DFT results

CaCo₂O₁₄P₄ in P1
functional: r2SCAN+U
elastic constant (C24): -5.1 GPa
elastic constant (C25): 8.1 GPa
elastic constant (C26): 26.5 GPa
elastic constant (C34): -17.2 GPa
elastic constant (C35): -2.7 GPa
elastic constant (C36): 5.0 GPa

B-Nb₂O₅, v_Nb
functional: DFT-HSE06
remark: further charges may be stable
transition level above valence band (+3/+2): 0.90 eV
transition level below conduction band (+3/+2): 3.20 eV
transition level above valence band (+2/0): 1.51 eV
transition level below conduction band (+2/0): 2.59 eV
transition level above valence band (0/-1): 1.68 eV
transition level below conduction band (0/-1): 2.42 eV

rubidium gold arsenide Rb₂AuAs in Cmcm
functional: DFT-HSE06
calculated least direct gap: 1.55 eV
calculated band gap with spin-orbit coupling: 1.48 eV
calculated least direct gap with spin-orbit coupling: 1.48 eV

Ba8RhIr2 in C2/m
functional: r2SCAN+rVV10
net spin moment (with spin-orbit coupling): 0.69 μB per formula unit

Sn2TaSe6 in C2/m
functional: r2SCAN+rVV10
energy of formation: -0.56 eV/atom

intermetallic TaIr₃ in R3̄m
functional: DFT (LDA)
remark: doubtful: it includes the strain energy of another functional's geometry
energy relative to the Pm-3m structure: 3.55 meV/atom

Ca5MnN5 in Pbcm
functional: DFT-r2SCAN
nearest neighbours (Mn–N): 1.76 Å
nearest neighbours (Ca–N): 2.35 Å

rhombohedral Sb₂Te₃, Sb_Te, site 6c at 0 0 0.21, in the growth that favours it most
functional: r2SCAN+rVV10 with HSE06 band edges
formation energy with Fermi level in mid gap: 0.01 eV

rhodium platinum boride RhPt₄B₃ in Cc
functional: DFT-r2SCAN
electrons per atom (filled shells, Rh 4d): 8.3
band centre from the Fermi level (filled shells, Rh 4d): -2.57 eV
electrons per atom (filled shells, Pt 5d): 8.8
band centre from the Fermi level (filled shells, Pt 5d): -3.81 eV
electrons per atom (filled shells, B 2p): 2.4
band centre from the Fermi level (filled shells, B 2p): -5.09 eV

thallium manganese titanium telluride TlMnTiTe₃ in P2₁/m
functional: r2SCAN+rVV10
net moment: 0.00 μB/atom

lithium rhenium hydride Li₃ReH₆ in Cmc2₁
functional: DFT-r2SCAN
volume: 7.8 Å³/atom

C₂LaLiO₆ in C2/c, at 600 K
functional: DFT-r2SCAN
isochoric heat capacity: 3.01 MJ/(m³ K)

NNiO₅P in Pmn2₁
functional: r2SCAN+U+rVV10
energy above hull: 230 meV/atom
density: 2.76 g/cm³

aluminum chromium sulfide Al₃CrS₆ in R3, at 300 K
functional: DFT-r2SCAN
lattice thermal conductivity within one 100 nm grain (a): 5.4 W/(m K)
lattice thermal conductivity within one 100 nm grain (b): 5.4 W/(m K)
lattice thermal conductivity within one 100 nm grain (c): 3.3 W/(m K)

full-Heusler AlAu₂Sc
functional: DFT-r2SCAN
volume: 17.6 Å³/atom

intermetallic YPt₃Al₉ in R32
functional: DFT-r2SCAN
elastic constant (C11): 239 GPa
elastic constant (C12): 81.2 GPa
elastic constant (C13): 59.3 GPa
elastic constant (C33): 271 GPa
elastic constant (C44): 75.9 GPa
elastic constant (C14): 0.1 GPa